DFT results

1. SrAg (Cmcm), spin-orbit: if heavy: linear response in r2SCAN λep (r2SCAN, with any SOC correction) 0.23